First-principles data

When orthorhombic Ga1 Sn3 Y4 (Pmm2) is calculated with DFT-r2SCAN, the density of states at the Fermi energy is 0.56 per eV per atom.
We ran DFT-r2SCAN on tetragonal Ni1 Pd2 Zn4 (I4/mmm) and found that its density of states at the Fermi energy is 0.36 per eV per atom.